Computed values

TiMoSe2Te2 (space group Pm) / PBE+D3(BJ) / cell volume V (Z = 2) 269.2 Å³ / volume per atom 22.43 Å³
D022 hafnium trialuminide / r²SCAN / cell volume V (8 atoms) 136.2 Å³ / volume per atom 17.02 Å³
RePbO4I (space group R3, #146) / r2SCAN+rVV10 / cell volume V (hexagonal axes, Z = 3) 525.0 Å³
Pd2TbGe2 (space group I4/mmm, #139) / r²SCAN / cell volume V (10 atoms) 182.1 Å³
Zn2Cu3Sb (space group P-3m1, #164) / SevenNet-l3i5 (machine-learned potential) / cell volume V (Z = 1) 92.49 Å³
WMo2Se9 (space group P-3m1, #164) / PBE+U / cell volume V (Z = 1) 363.6 Å³
teepleite (Na2BO4H4Cl) / r2SCAN+rVV10 / cell volume V 245.0 Å³ / number of formula units Z 2 / volume per atom 10.21 Å³
Bi2AuRb5 (space group C2/m, #12) / r²SCAN / cell volume V (32 atoms) 1484 Å³
BiHoBa2O6 (space group Fm-3m, #225) / PBE / cell volume V 650.0 Å³ / number of formula units Z 4
Ni2Mg7O10 (space group P4/mmm, #123) / r²SCAN / cell volume V (Z = 1) 178.4 Å³
In2Ru2Y5 (space group Cmce, #64) / r²SCAN / cell volume V (36 atoms) 925.2 Å³
Zn3Sr2O5 (space group Immm, #71) / rigid-ion Morse (force field) / cell volume V (Z = 2) 255.7 Å³
GaSeBr7 (space group Pc, #7) / rev-vdW-DF2 / cell volume V 602.1 Å³ / number of formula units Z 2 / volume per atom 33.45 Å³
PbSbSe2I (space group C2/m, #12) / HSE06 / cell volume V (20 atoms) 665.6 Å³
TlCs4ICl4 (space group I4/m, #87) / r²SCAN / cell volume V 872.6 Å³ / number of atoms in the cell 20
Rh2CoNiAl4 (space group P4/mmm) / r²SCAN / cell volume V 99.06 Å³ / number of formula units Z 1
PbTiSr2O6 (space group Amm2, #38) / MACE-MPA-0 (machine-learned potential) / cell volume V 289.7 Å³ / number of atoms in the cell 20
scheelite lutetium orthovanadate / PET-OMat-S (machine-learned potential) / cell volume V 277.6 Å³ / number of formula units Z 4
CuPtY2 (space group P4/mmm, #123) / HSE06 / cell volume V 84.51 Å³ / number of atoms in the cell 4
Cd4S3Se (space group P3m1, #156) / PET-OMat-S+D3(BJ) (machine-learned potential) / cell volume V 208.3 Å³ / number of formula units Z 1 / volume per atom 26.04 Å³
YSb5O12 (space group R-3m, #166) / MACE-MPA-0 (machine-learned potential) / cell volume V (hexagonal axes, 54 atoms) 766.0 Å³
InLa3B (space group Pm-3m, #221) / r²SCAN / cell volume V (Z = 1) 152.9 Å³
Zn2TlNaF6 (space group P4/mmm, #123) / r²SCAN / cell volume V (10 atoms) 132.5 Å³
double perovskite TiNiLa2O6 / r²SCAN / cell volume V 242.0 Å³ / number of formula units Z 2
AuLaS (space group P6_3/mmc, #194) / r2SCAN+rVV10 / cell volume V (6 atoms) 136.4 Å³
Hg3Se2Br2 (space group C2/m, #12) / r²SCAN / cell volume V (56 atoms) 1692 Å³ / volume per atom 30.21 Å³
MgO (space group Fm-3m) / r2SCAN+U / cell volume V 74.32 Å³ / number of formula units Z 4 / volume per atom 9.290 Å³
MoNbN2 (space group P-3m1, #164) / AM05 / cell volume V 40.69 Å³ / number of formula units Z 1
MoIrRuNb (space group Pmmm, #47) / LDA / cell volume V 58.97 Å³ / number of formula units Z 1
PtCo2Ti3Si3 (space group Cm, #8) / PBEsol / cell volume V (18 atoms) 260.2 Å³ / volume per atom 14.46 Å³
Th2Se5 (space group Pbcn, #60) / r²SCAN / cell volume V 691.6 Å³ / number of atoms in the cell 28
Sc3Ge2 (space group Cmme) / r²SCAN / cell volume V (140 atoms) 2803 Å³ / volume per atom 20.02 Å³